Computed values

compound; symmetry; functional; total spin moment [μB/formula unit]
BaHBr; P4/nmm; r2SCAN; 0.00